Computed values

Q: What does DFT-r2SCAN give for monoclinic KRuV2O8 (space group C2/m)?
A: The cell volume V (Z = 2) is 373.9 Å³.

Task: estimate the DFT-r2SCAN result for orthorhombic MgBeGeB5 (space group Cmce).
Answer: cell volume V 636.8 Å³ and number of formula units Z 8